DFT results

Calculations on La<sub>8</sub>PdPt<sub>5</sub> (I-4) with r²SCAN yield a nearest-neighbour La–Pt distance of 2.91 Å and a nearest-neighbour La–Pd distance of 2.96 Å. With PBEsol + SOC, we obtain for Y<sub>2</sub>Au (Pnma) a TCR at 300 K of 0.35 % per K, an electrical resistivity at 77 K of 21 micro-ohm cm, a resistivity of a 8 nm nanowire along the most favorable of the three axes at 300 K of 110 micro-ohm cm, a current-weighted electron mean free path at 300 K of 2.8 nm, a Drude lifetime τ<sub>D</sub> at T = 300 K of 9.5 fs and a κ<sub>el</sub> at 300 K from the Wiedemann–Franz relation of 7.0 W/(m K). With DD-RSH-CAM, we obtain for the K<sub>i</sub> defect in K<sub>2</sub>UO<sub>4</sub> (I4/mmm) a transition level ε(+/0) measured from the VBM of 3.86 eV and a transition level ε(+/0) measured down from the CBM of 2.36 eV. Calculations on LaAg<sub>2</sub>Al<sub>2</sub> (I4/mmm) (-1.5% isotropic strain within the (110) plane) with PBEsol yield a mean atomic volume of 20.6 Å³/atom. With r²SCAN, we obtain for CaY2Al9 (R-3m) an average Bader volume of Ca of 14.8 Å³, an average Bader volume of Y of 17.3 Å³ and an average Bader volume of Al of 20.9 Å³. Calculations on Cs<sub>2</sub>KAs (P6<sub>3</sub>/mmc) with r²SCAN+rVV10 yield a 298 K rms displacement ⟨u_c²⟩^(1/2) of cesium atoms of 0.172 Å, an rms displacement of Cs perpendicular to c at 298 K of 0.200 Å, a 298 K rms displacement ⟨u_c²⟩^(1/2) of potassium atoms of 0.262 Å, an rms displacement of K perpendicular to c at 298 K of 0.164 Å, a 298 K rms displacement ⟨u_c²⟩^(1/2) of arsenic atoms of 0.167 Å and an rms displacement of As perpendicular to c at 298 K of 0.151 Å. Calculations on DyFeO<sub>3</sub> orthoferrite with r²SCAN (remark: 4f moments left out) yield a largest local moment of 3.80 μ_B, a magnetization of 0.00 T and an energy by which FM order is favored over the best competing order of -281 meV per magnetic atom. In experiments on DyFeO3 (Pnma), the saturation magnetisation is 0.0128 T. Calculations on CaLa<sub>3</sub>Bi<sub>2</sub> (P-4m2) with r²SCAN+rVV10 yield an elastic shear modulus of 27.7 GPa, an elastic modulus (E) of 69.7 GPa, a negative ratio of transverse to axial strain of 0.26, a mass density of 7.10 g/cc, a bulk modulus of 47.8 GPa and a universal anisotropy factor A<sub>U</sub> of 0.78.